Computed values

Mg1 S3 Se2 Zn4 (I-4m2, #119); GGA-PBEsol; volume of the unit cell 422.1 Å³; number of formula units Z 2
Co1 Cr5 S8 (P2/m, #10); r²SCAN; unit cell volume 227.6 Å³; number of formula units Z 1